PtS2 [R-3m] by r2SCAN+rVV10 => conduction-band effective mass 0.46 m₀
CsPrHgSe3 [Cmcm] by r2SCAN+rVV10 => conduction-band effective mass 0.29 m₀
monoclinic PbGa₂NpBr₈ [P2/m] by r2SCAN+rVV10 => conduction-band effective mass 21.00 m₀
monoclinic Mg₂CrI₆ [C2/m] by r2SCAN+U+rVV10 => conduction-band effective mass 2.30 m₀
tetragonal Cd₂SeS [P4̄m2] by r2SCAN+rVV10 => conduction-band effective mass 0.13 m₀
PdPtS2 [I4122] by mBJ => conduction-band effective mass 0.90 m₀
Rb2PdO2 [Immm] by PBEsol => conduction-band effective mass 1.83 m₀
cubic Fr₂TlCeF₆ [Fm3̄m] by r2SCAN+U => conduction-band effective mass 3.10 m₀
CHI3 [P63], at 8 GPa by HSE06+D3 => conduction-band effective mass 0.41 m₀
Rb5TcO4F2 [Amm2] by r2SCAN => conduction-band effective mass 0.72 m₀
Ga2SeTe2 [Imm2] by LAK (remark: doubtful) => conduction-band effective mass 0.31 m₀
BeAg2I3Br [Cm] by r2SCAN => conduction-band effective mass 0.28 m₀
CsTlY2S4 [P-6m2] by r2SCAN+rVV10 => conduction-band effective mass 0.79 m₀
monoclinic AuAlSeS [Cm] by r2SCAN+SOC (remark: doubtful) => conduction-band effective mass 0.31 m₀
triclinic Li₃AlMo₂O₆(AsO₄)₂ [P1̄] by r2SCAN => conduction-band effective mass 4.80 m₀
VN3S2Cl2 [P-1] by r2SCAN+rVV10 => conduction-band effective mass 5.60 m₀